DFT results

According to r2SCAN+rVV10, the (11-20) surface of Ba3Sr3As2P4 (P-62m) (ending in 2 Ba over Ba and, on the other side, ending in Sr over 2 Sr) (remark: The ionisation energy lies outside the usual range, so it may be wrong) has a mean surface energy of 0.76 J/m², a filled surface states above valence top of 0.16 eV and a mean tensile surface stress averaged over directions of 0.5 N/m.
At the r²SCAN level, a (001) slab of Sr2Au4GaSi3 (P-4m2) (outermost layer Sr, subsurface Si and, on the other side, outermost layer Au, subsurface GaSi) shows a mean surface energy of 1.17 J/m² and a mean tensile surface stress averaged over directions of 0.4 N/m.
According to r²SCAN, the (110) surface of Sc7Ga3N2 (Cmmm) (ending in half a plane of Ga over Sc and, on the other side, ending in half a plane of Ga over Sc and ScN) has a mean surface energy of 1.50 J/m² and a mean tensile surface stress averaged over directions of 1.7 N/m.
At the r²SCAN level, a (101) slab of SmMg2H7 (P41212) (outermost layer H (out of Mg2H3), subsurface MgH (out of Mg2H3), Mg, a half-occupied layer of H and H and, on the other side, outermost layer a half-occupied layer of H, subsurface MgH2 (out of Mg2H3), Mg2H2 (out of Mg2H3) and Mg) shows a mean surface energy of 0.72 J/m², a filled surface states above valence top of 0.26 eV and a mean tensile surface stress averaged over directions of 0.0 N/m.